Q: What does r2SCAN give for Tb2S3 in #62 (evaluated at temperature T = 300 K)?
A: The lattice thermal conductivity is 3.5 W/(m K), the isotopically pure lattice thermal conductivity is 3.5 W/(m K), the lattice thermal conductivity in 100 nm grains is 2.5 W/(m K), the lattice thermal diffusivity is 2.0 mm²/s, the isochoric heat capacity is 1.76 MJ/(m³ K) and the heat capacity weighted anharmonic linewidth percent of frequency is 1.8.

Task: estimate the r2SCAN result for Sr2Mg2P3 in C2/m (at 600 K).
Answer: lattice thermal conductivity (a) 1.4 W/(m K), lattice thermal conductivity (b) 2.2 W/(m K) and lattice thermal conductivity (c) 1.5 W/(m K)

Q: What does r2SCAN give for AgCrTiS4 in #24 (evaluated at temperature T = 300 K)?
A: The lattice thermal conductivity is 2.3 W/(m K), the isotopically pure lattice thermal conductivity is 2.3 W/(m K), the lattice thermal conductivity in 100 nm grains is 1.7 W/(m K), the lattice thermal diffusivity is 1.2 mm²/s, the isochoric heat capacity is 1.94 MJ/(m³ K) and the heat capacity weighted anharmonic linewidth percent of frequency is 3.7.

Q: What does r²SCAN+rVV10 give for In3AsSe3 in Pmn21 (at 600 K)?
A: The lattice thermal conductivity is 1.0 W/(m K), the isotopically pure lattice thermal conductivity is 1.0 W/(m K), the lattice thermal conductivity in 100 nm grains is 0.86 W/(m K), the lattice thermal diffusivity is 0.72 mm²/s, the isochoric heat capacity is 1.40 MJ/(m³ K) and the heat capacity weighted anharmonic linewidth percent of frequency is 4.7.

Q: What does r2SCAN give for Na3GaS3 in #14 (evaluated at temperature T = 300 K)?
A: The lattice thermal conductivity is 0.74 W/(m K), the isotopically pure lattice thermal conductivity is 0.74 W/(m K), the lattice thermal conductivity in 100 nm grains is 0.69 W/(m K), the lattice thermal diffusivity is 0.43 mm²/s, the isochoric heat capacity is 1.72 MJ/(m³ K) and the heat capacity weighted anharmonic linewidth percent of frequency is 7.6.

Task: estimate the r2SCAN result for RhSbP in #14 (evaluated at temperature T = 600 K).
Answer: lattice thermal conductivity (a) 12 W/(m K), lattice thermal conductivity (b) 12 W/(m K) and lattice thermal conductivity (c) 12 W/(m K)

Task: estimate the r²SCAN+U result for MnAsO4·H2O in #15 (evaluated at temperature T = 300 K).
Answer: lattice thermal conductivity (a) 6.8 W/(m K), lattice thermal conductivity (b) 7.3 W/(m K) and lattice thermal conductivity (c) 5.5 W/(m K)

Task: estimate the r²SCAN+U result for Mn3O2F4 in #136 (evaluated at temperature T = 300 K).
Answer: lattice thermal conductivity 8.1 W/(m K), isotopically pure lattice thermal conductivity 8.1 W/(m K), lattice thermal conductivity in 100 nm grains 6.2 W/(m K), lattice thermal diffusivity 2.8 mm²/s, isochoric heat capacity 2.86 MJ/(m³ K) and heat capacity weighted anharmonic linewidth percent of frequency 1.9

Task: estimate the r2SCAN result for Zr2Ni2AlSb in #122 (evaluated at temperature T = 600 K).
Answer: lattice thermal conductivity 5.9 W/(m K), isotopically pure lattice thermal conductivity 6.0 W/(m K), lattice thermal conductivity in 100 nm grains 4.3 W/(m K), lattice thermal diffusivity 2.7 mm²/s, isochoric heat capacity 2.23 MJ/(m³ K) and heat capacity weighted anharmonic linewidth percent of frequency 1.2

Task: estimate the r2SCAN result for B-type Dy2O3 (evaluated at temperature T = 300 K).
Answer: lattice thermal conductivity 3.8 W/(m K), isotopically pure lattice thermal conductivity 3.8 W/(m K), lattice thermal conductivity in 100 nm grains 2.7 W/(m K), lattice thermal diffusivity 1.5 mm²/s, isochoric heat capacity 2.48 MJ/(m³ K) and heat capacity weighted anharmonic linewidth percent of frequency 4.0

Q: What does r2SCAN give for ZnAl4As4Se in #160 (evaluated at temperature T = 300 K)?
A: The lattice thermal conductivity is 24 W/(m K), the isotopically pure lattice thermal conductivity is 24 W/(m K), the lattice thermal conductivity in 100 nm grains is 10 W/(m K), the lattice thermal diffusivity is 15 mm²/s, the isochoric heat capacity is 1.62 MJ/(m³ K) and the heat capacity weighted anharmonic linewidth percent of frequency is 0.53.

Q: What does r2SCAN give for α-KGdW2O8 (evaluated at temperature T = 300 K)?
A: The lattice thermal conductivity (a) is 2.2 W/(m K), the lattice thermal conductivity (b) is 1.1 W/(m K) and the lattice thermal conductivity (c) is 2.2 W/(m K).
In experiments on it, the thermal conductivity is 3.8 W/(m K) (undoped) and the thermal conductivity is 3.3 W/(m K) (298 K, undoped).

Q: What does r2SCAN give for Y2CuAuO4 in #187 (evaluated at temperature T = 300 K)?
A: The lattice thermal conductivity (a) is 11 W/(m K), the lattice thermal conductivity (b) is 11 W/(m K) and the lattice thermal conductivity (c) is 11 W/(m K).

Task: estimate the r²SCAN+U result for Co2O3 in #61 (evaluated at temperature T = 600 K).
Answer: lattice thermal conductivity 24 W/(m K), isotopically pure lattice thermal conductivity 24 W/(m K), lattice thermal conductivity in 100 nm grains 15 W/(m K), lattice thermal diffusivity 5.5 mm²/s, isochoric heat capacity 4.39 MJ/(m³ K) and heat capacity weighted anharmonic linewidth percent of frequency 0.71

Q: What does r²SCAN+rVV10 give for ErCl3 in #12 (evaluated at temperature T = 300 K)?
A: The lattice thermal conductivity is 1.2 W/(m K), the isotopically pure lattice thermal conductivity is 1.2 W/(m K), the lattice thermal conductivity in 100 nm grains is 0.96 W/(m K), the lattice thermal diffusivity is 0.90 mm²/s, the isochoric heat capacity is 1.34 MJ/(m³ K) and the heat capacity weighted anharmonic linewidth percent of frequency is 3.8.

Q: What does r2SCAN give for Tm(SO4)(OH) in #14 (evaluated at temperature T = 600 K)?
A: The lattice thermal conductivity (a) is 1.2 W/(m K) and the lattice thermal conductivity (c) is 1.3 W/(m K).